Simulation summary

Compound & Space group & Functional & Result \\
\hline
monoclinic Pb₆S₃SeTe₂ & #12 & PBE & unit-cell volume (24 atoms) 725.0 Å³ \\
orthorhombic Ag₂Ga₂SeTe₃ & #42 & PBEsol & unit-cell volume 768.3 Å³; number of formula units Z 4 \\
rhombohedral InRhO₄H₂ & #166 & r2SCAN & unit-cell volume (hexagonal axes, 24 atoms) 237.4 Å³ \\
rhombohedral AuLaO₂ & #166 & PET-MAD-S 1.6 (machine-learned potential) & unit-cell volume (hexagonal axes, Z = 3) 232.0 Å³; volume per atom 19.33 Å³ \\
GeSi3O8 & P2/m & PET-OMAD-S (machine-learned potential) & unit-cell volume 98.86 Å³; number of formula units Z 1 \\
trigonal PbHgF₃ & #164 & HSE06 & unit-cell volume 193.8 Å³; number of atoms in the cell 10 \\
ZrPtGe & F-43m & PBE & unit-cell volume 238.7 Å³; number of atoms in the cell 12 \\
BaSbO3 & C2/m & rSCAN & unit-cell volume (20 atoms) 302.8 Å³ \\